DFT results

With PET-OMat-S (machine-learned potential), we obtain for K2Li4BiAs (space group Pmm2) a cell volume (Z = 1) of 213.7 Å³.
With PBEsol, we obtain for Ru3Co2Ga5 (space group R-3m) a volume of the conventional unit cell (hexagonal axes, 30 atoms) of 380.3 Å³.
With r2SCAN, we obtain for Sc5Zr7Ni8Cu4Sn12 (space group Pm) a cell volume V (Z = 1) of 695.2 Å³.
With r2SCAN, we obtain for matlockite-type BaFBr a unit cell volume (6 atoms) of 152.5 Å³.
With vdW-DF2, we obtain for In3GaSb4Se4Te8 (space group Pm) (remark: doubtful: this method may have relaxed the cell to another structure than the given one) a unit cell volume of 703.5 Å³ and a number of formula units Z of 1.
Calculations on chalcopyrite MgSiP2 (space group I-42d) with PW91 yield a cell volume of 345.3 Å³, a number of atoms in the cell of 16 and a volume per atom of 21.58 Å³.
With r2SCAN, we obtain for NaCaPt2Ge (space group Cc) a unit cell volume of 408.0 Å³ and a number of atoms in the cell of 20.
Calculations on BeMgSn2As4 (space group I-4) with PBEsol yield a volume of the unit cell (Z = 2) of 392.8 Å³.
With r2SCAN+D4, we obtain for HgNO2 (space group P21/c) a unit cell volume (16 atoms) of 266.2 Å³.
Calculations on LuTaO4 (space group P-4m2) with PBE yield a unit cell volume of 68.13 Å³ and a number of atoms in the cell of 6.
Calculations on AgAu (space group P4/mmm) with PBEsol yield a unit cell volume of 33.52 Å³ and a number of formula units Z of 1.
With HSEsol, we obtain for Zr2InN (space group R3m) a unit cell volume (hexagonal axes) of 203.4 Å³ and a number of formula units Z of 3.
Calculations on Ag2HgSiSSe3 (space group Cm) with BEEF-vdW yield a unit cell volume of 423.1 Å³, a number of atoms in the cell of 16 and a volume per atom of 26.44 Å³.
Calculations on MnCoPdNi (space group Pmm2) with PBEsol yield a volume of the conventional unit cell (Z = 1) of 48.81 Å³.
With r2SCAN, we obtain for MgCoIn4 (space group I4/mcm) a cell volume V of 510.7 Å³ and a number of formula units Z of 4.
Calculations on Ni2O3 (space group R-3) with r2SCAN+rVV10 yield a conventional cell volume (hexagonal axes, 30 atoms) of 266.1 Å³.
With LDA, we obtain for L12 ScIn3 a unit cell volume (Z = 1) of 85.19 Å³ and a volume per atom of 21.30 Å³.
With r2SCAN, we obtain for ordered Y2Si0.5Ge0.5S (space group Cmmm) a unit cell volume (16 atoms) of 372.2 Å³.
Calculations on Sr2SnF8 (space group C2/m) with PBEsol yield a unit cell volume (22 atoms) of 345.4 Å³.
Calculations on Ta2Cd (space group I4/mmm) with MS-B86bl yield a volume of the unit cell of 112.7 Å³, a number of formula units Z of 2 and a volume per atom of 18.78 Å³.
Calculations on TiMoN (space group I41md) with PBEsol yield a cell volume V (Z = 4) of 141.5 Å³.
With r2SCANh, we obtain for stannite Cu2CdSnS4 (space group I-42m) a cell volume (Z = 2) of 338.7 Å³ and a volume per atom of 21.17 Å³.
With r2SCAN, we obtain for GdHO (space group F-43m) a unit cell volume (12 atoms) of 154.6 Å³ and a volume per atom of 12.88 Å³.
Calculations on PdAgZnIn (space group F-43m) with mBEEF yield a volume of the unit cell (Z = 4) of 263.6 Å³.